Task: estimate the DFT-r2SCAN result for the (2 0 -1) facet of Ba3Ga4Si2 [C2/m, no. 12] (top layer Ba, then Ga and, on the other side, top layer Ga, then Si).
Answer: mean surface energy 0.86 J/m² and mean tensile surface stress averaged over directions 0.6 N/m

Q: What does DFT-r2SCAN give for the (010) surface of Y3Si5ON9 [Pbcm] (ending in Y over 2 N (out of SiON2) and 2 Y and, on the other side, ending in SiO (out of SiON2) over 2 N)?
A: The mean surface energy is 2.16 J/m², the empty surface states below conduction bottom is 0.61 eV and the mean tensile surface stress averaged over directions is -1.4 N/m.

Q: What does DFT-r2SCAN give for the (111) surface of CrGe [P213] (ending in Cr over 2 Ge and, on the other side, ending in Ge over 3 Cr)?
A: The mean surface energy is 1.24 J/m² and the mean tensile surface stress averaged over directions is 0.5 N/m.

Q: What does DFT-r2SCAN give for the (001) surface of Fe6Ge5 [C2/m] (ending in half a plane of Fe over 2 Ge)?
A: The mean surface energy is 1.32 J/m² and the mean tensile surface stress averaged over directions is 0.9 N/m.

Q: What does DFT-r2SCAN give for the (1 1 1) facet of La7GdO12 [I212121, no. 24] (top layer O, then 2 O and, on the other side, top layer 3 O, then 3 O and 3 O)?
A: The mean surface energy is 0.77 J/m², the filled surface states above valence top is 0.49 eV, the empty surface states below conduction bottom is 0.32 eV and the mean tensile surface stress averaged over directions is 0.5 N/m.

Task: estimate the DFT-r2SCAN result for the (0001) surface of ScMnSi [P-62m] (ending in Mn3Si2 over Sc3Si and, on the other side, ending in Sc3Si over Mn3Si2).
Answer: mean surface energy 1.86 J/m² and mean tensile surface stress averaged over directions 0.9 N/m

Q: What does DFT-r2SCAN give for the (0001) surface of ZrAuGa [P-6m2] (ending in Au over Ga and, on the other side, ending in Zr over Au)?
A: The mean surface energy is 1.67 J/m² and the mean tensile surface stress averaged over directions is -1.3 N/m.

Q: What does r²SCAN+rVV10 give for the (3 1 1) facet of Pb7SnTe8 [Fm-3m, no. 225] (top layer a half layer of Pb, then a half layer of Te, PbSn (out of Pb3Sn) and 4 Te and, on the other side, top layer 2 Pb (out of Pb3Sn), then a half layer of Te, a half layer of Pb and 4 Te)?
A: The mean surface energy is 0.43 J/m² and the mean tensile surface stress averaged over directions is 0.2 N/m.

Task: estimate the DFT-r2SCAN result for the (1 1 0) facet of ZrCu4Ag [F-43m, no. 216] (top layer 2 Cu, then ZrCu2Ag and, on the other side, top layer ZrCu2Ag, then 2 Cu).
Answer: mean surface energy 1.88 J/m² and mean tensile surface stress averaged over directions 1.5 N/m

Task: estimate the DFT-r2SCAN result for the (0 0 1) facet of B-type Gd2Si2O7 (top layer O, then 2 O).
Answer: mean surface energy 0.84 J/m², filled surface states above valence top 0.45 eV, empty surface states below conduction bottom 0.23 eV and mean tensile surface stress averaged over directions 2.2 N/m

Q: What does DFT-r2SCAN give for the (1 0 0) facet of L12 TaIr3 (top layer TaIr, then 2 Ir and, on the other side, top layer 2 Ir, then TaIr)?
A: The mean surface energy is 3.57 J/m² and the mean tensile surface stress averaged over directions is 3.4 N/m.

Q: What does DFT-r2SCAN give for the (001) surface of CaCuAuSi2 [I-4m2] (ending in Ca over Si and, on the other side, ending in Si over CuAu)?
A: The mean surface energy is 1.47 J/m² and the mean tensile surface stress averaged over directions is -1.0 N/m.

Q: What does DFT-r2SCAN give for the (110) surface of Co3CdN [Pm-3m] (ending in 2 Co over CoCdN and, on the other side, ending in CoCdN over 2 Co)?
A: The mean surface energy is 1.84 J/m² and the mean tensile surface stress averaged over directions is 0.8 N/m.

Q: What does DFT-r2SCAN give for the (11-21) surface of YMgGa [P-62m] (ending in MgGa over Y and, on the other side, ending in 2 Ga over 2 Y)?
A: The mean surface energy is 1.20 J/m² and the mean tensile surface stress averaged over directions is 0.6 N/m.

Q: What does DFT-r2SCAN give for the (001) surface of La3Pd4Zn4 [Immm] (ending in La over 2 Zn and, on the other side, ending in LaPd2 over La)?
A: The mean surface energy is 1.08 J/m² and the mean tensile surface stress averaged over directions is 0.7 N/m.

Q: What does r²SCAN+rVV10 give for the (1 0 1) facet of Ce2Sb [I4/mmm, no. 139] (top layer Ce, then Ce and Sb and, on the other side, top layer Ce, then Sb)?
A: The mean surface energy is 1.15 J/m² and the mean tensile surface stress averaged over directions is 0.8 N/m.

Q: What does r²SCAN+U give for the (3 1 0) facet of Tl4SrMn3F12 [Im-3m, no. 229] (top layer F (out of 3 F), then F and, on the other side, top layer 2 F (out of 3 F), then Tl2Mn2F2)?
A: The mean surface energy is 0.41 J/m² and the mean tensile surface stress averaged over directions is 0.2 N/m.

Task: estimate the DFT-r2SCAN result for the (1 0 -4) facet of Ge7Si9 [P1, no. 1] (top layer Ge4Si4, then Ge3Si5 and, on the other side, top layer Ge3Si5, then Ge4Si4).
Answer: mean surface energy 1.41 J/m² and mean tensile surface stress averaged over directions 0.8 N/m

Q: What does DFT-r2SCAN give for the (1 1 2) facet of Ba5In2Bi [I4/mcm, no. 140] (top layer 2 Ba, then Ba and, on the other side, top layer Ba, then 2 Ba)?
A: The mean surface energy is 0.42 J/m² and the mean tensile surface stress averaged over directions is 0.5 N/m.

Q: What does DFT-r2SCAN give for the (1 1 0) facet of BaCuSi [P213, no. 198] (top layer 2 Ba, then BaCuSi and, on the other side, top layer BaCuSi, then Si)?
A: The mean surface energy is 0.82 J/m² and the mean tensile surface stress averaged over directions is 0.4 N/m.

Q: What does DFT-r2SCAN give for the (02-21) facet of YCo12B6 [R-3m, no. 166] (top layer Y, then 2 Co and, on the other side, top layer 2 Co, then Co2B)?
A: The mean surface energy is 2.42 J/m² and the mean tensile surface stress averaged over directions is 1.8 N/m.

Task: estimate the r²SCAN+rVV10 result for the (1 1 2) facet of kesterite Cu2ZnGeTe4 (top layer 4 Te, then Cu2ZnGe and, on the other side, top layer Cu2ZnGe, then 4 Te).
Answer: mean surface energy 0.52 J/m² and mean tensile surface stress averaged over directions 0.4 N/m

Q: What does DFT-r2SCAN give for the (1 1 0) facet of antiperovskite Mn3CuN (top layer MnCuN, then 2 Mn and, on the other side, top layer 2 Mn, then MnCuN)?
A: The mean surface energy is 1.88 J/m² and the mean tensile surface stress averaged over directions is 1.0 N/m.

Q: What does DFT-r2SCAN give for the (1 1 1) facet of TiIr [Pm-3m, no. 221] (top layer Ir, then Ti and, on the other side, top layer Ti, then Ir)?
A: The mean surface energy is 1.97 J/m² and the mean tensile surface stress averaged over directions is 2.1 N/m.